DFT results

strontium metatantalate in Pnma, #62, (201) slab
functional: r²SCAN
surface EA (semi-local DFT): 2.68 eV
surface ionisation potential from a semi-local functional: 6.47 eV

Cs₆Li₅AlAs₂Te₂Se₂ in Pma2, #28, (001) slab
functional: r2SCAN+rVV10
surface EA (semi-local DFT): -0.10 eV
surface ionisation potential from a semi-local functional: 1.53 eV

Mg₂HgTe₃ in Cc, #9, (010) slab
functional: r2SCAN+rVV10
surface EA (semi-local DFT): 4.15 eV
surface ionisation potential from a semi-local functional: 5.87 eV

SbSiTe3 in R-3, (0001) surface
functional: r2SCAN+rVV10
surface EA (semi-local DFT): 4.02 eV
surface ionisation potential from a semi-local functional: 4.60 eV

Lu₃AlO₆ in R-3, #148, (21-34) slab
functional: r2SCAN+rVV10
remark: about 0.3 eV less on a face of like energy
surface EA (semi-local DFT): 0.66 eV
surface ionisation potential from a semi-local functional: 5.54 eV

NaTbZnSe3 in Cmcm, (010) surface
functional: r2SCAN+rVV10
remark: 4f levels left out
surface EA (semi-local DFT): 2.25 eV
surface ionisation potential from a semi-local functional: 4.67 eV

AgCd₂InS₄ in Cm, #8, (010) slab
functional: r2SCAN+rVV10
remark: about 0.8 eV less on a face of like energy
surface EA (semi-local DFT): 4.97 eV
surface ionisation potential from a semi-local functional: 5.61 eV